Computed values

Task: estimate the LAK result for LiAg2NbSe2S2 (P2).
Answer: cell volume V 240.9 Å³ and number of formula units Z 1

Q: What does r2SCAN meta-GGA give for TaBeB (Pnma)?
A: The cell volume V (Z = 4) is 121.4 Å³.

Q: What does r²SCAN+rVV10 give for In4SbS8 (F-43m)?
A: The volume of the conventional unit cell (52 atoms) is 1251 Å³.

Q: What does r²SCAN+rVV10 give for Sr5Bi2Te2 (R3)?
A: The volume of the conventional unit cell (hexagonal axes) is 3004 Å³ and the number of formula units Z is 9.

Q: What does r2SCAN meta-GGA give for Mo7Cr (R-3m)?
A: The unit cell volume (hexagonal axes) is 734.4 Å³ and the number of atoms in the cell is 48.

Q: What does r²SCAN+rVV10 give for InGa3Sb4 (P-43m)?
A: The cell volume V is 239.6 Å³ and the number of formula units Z is 1.

Task: estimate the DFT (PBEsol) result for Ba3CaBe2N4 (Amm2).
Answer: conventional cell volume 371.0 Å³, number of formula units Z 2 and volume per atom 18.55 Å³

Q: What does N12 give for Pt3Sn2Pb (R32)?
A: The volume of the unit cell (hexagonal axes, 36 atoms) is 747.0 Å³.

Q: What does r2SCAN meta-GGA give for ordered CsAuZnTe1.5Se0.5 (Cm)?
A: The unit cell volume (20 atoms) is 674.9 Å³.

Task: estimate the r2SCAN meta-GGA result for ZrNb3Mn8 (Cm).
Answer: conventional cell volume (24 atoms) 363.4 Å³

Q: What does rVV10 give for Sn2PtS6 (P-3m1)?
A: The conventional cell volume is 198.3 Å³ and the number of atoms in the cell is 9.

Task: estimate the r2SCAN meta-GGA result for Sr3Ir4Zn2 (C2/m).
Answer: unit cell volume (Z = 2) 405.7 Å³

Q: What does r2SCAN meta-GGA give for ScAuZn (Cmcm)?
A: The unit cell volume (Z = 4) is 215.4 Å³ and the volume per atom is 17.95 Å³.

Q: What does r²SCAN+rVV10 give for BaHfN2 (P21/c)?
A: The conventional cell volume (16 atoms) is 321.9 Å³.

Task: estimate the DFT (PBE) result for ordered Cs1.5K0.5AgAs (Pm).
Answer: volume of the unit cell 294.9 Å³, number of atoms in the cell 8 and volume per atom 36.86 Å³

Q: What does DFT-LDA give for ordered Mo0.25W0.75 (Fm-3m)?
A: The cell volume V (16 atoms) is 244.3 Å³.